First-principles data

crystal; symmetry; system; theory; remark; electron effective mass [m_0]
(NH4)2CrF5·6H2O; P-3c1; -; r²SCAN+U+rVV10; -; 33.00
C4H4O2; P21; -; HSE06+D3; -; 1.77
C14H18N12NiO8; P-1; -; r²SCAN+rVV10; -; 8.60
MgSnN2; R3m; -; MGGAC; doubtful: the gap is so narrow that the bands may be inverted; 0.09
Cu3(SeO3)2I2; C2/m; -; r²SCAN+rVV10; -; 1.30
ordered MgSe0.2Te0.8; I-4m2; -; r²SCAN+D3(BJ); -; 0.26
CdPb2Se3; P-3m1; -; GGA-PBEsol; -; 0.22
ordered Mg0.5Cd0.5PbP2; I-4; -; r²SCAN; -; 0.04
NaCd(BF4)F2; C2; -; r²SCAN; -; 0.66
TlF5; Cm; -; r²SCAN+rVV10; -; 0.99
CdGa2Br6; C2/c; -; r²SCAN+rVV10; -; 1.70
Li2CuTaS4; Pmn21; -; r²SCAN; -; 1.80
Na2Co2TeO6; C2/m; -; r²SCAN+U; -; 0.53
CrB6H16; P-1; -; r²SCAN+rVV10; -; 4.20
CaBeSbH; P3m1; -; r²SCAN; -; 0.47
SnHfSSe3; P3m1; -; SCAN; -; 0.40
ordered ZnSe0.25Te0.75; P3m1; -; HSE; -; 0.15
TlLaSiSe4; P21; -; r²SCAN+rVV10; -; 0.83
MgCd2Te3; Cc; +0.5% strain applied along the [010] axis; LDA; -; 0.09
Al3Pu(BO3)4; C2; -; r²SCAN; -; 36.00
ordered Cd0.75Hg0.25S0.25Se0.75; Pm; -; LMBJ; -; 0.16
C16H14F2N2O2; P-1; -; r²SCAN+rVV10; -; 6.70
AgScW2O8; C2/c; -; r²SCAN; -; 2.30
K3LuSb2O6; P-3m1; -; r²SCAN; -; 0.74